r²SCAN gives intermetallic Co6NiIr in Fm-3m a conventional cell volume of 366.4 Å³ and a number of formula units Z of 4.